CrNp3Rb4S8 [R-3m, rhombohedral]
functional: r2SCAN+rVV10
energy above the convex hull: 50 meV per atom
cohesive energy (E_coh): 4.60 eV atom⁻¹
N(E_F): 0.16 per eV per atom
unenhanced Sommerfeld coefficient γ: 6.1 mJ/(mol K²)
density: 5.27 g/cc

Ag3Al4Y2Zn [P-4m2, tetragonal]
functional: r²SCAN
energy above the convex hull: 52 meV per atom
cohesive energy (E_coh): 3.63 eV atom⁻¹
N(E_F): 0.40 per eV per atom
unenhanced Sommerfeld coefficient γ: 9.4 mJ/(mol K²)
density: 5.75 g/cc

IrNi3Pt3 [R-3, rhombohedral]
functional: PBEsol+DMFT
linear specific heat coefficient γ: 39.851 mJ/(mol K²)

AlGa2Mo3Sb3 [Fmm2, orthorhombic], ε_biax = -0.8% in the (100) plane
functional: PBEsol+DMFT
linear specific heat coefficient γ: 2.970 mJ/(mol K²)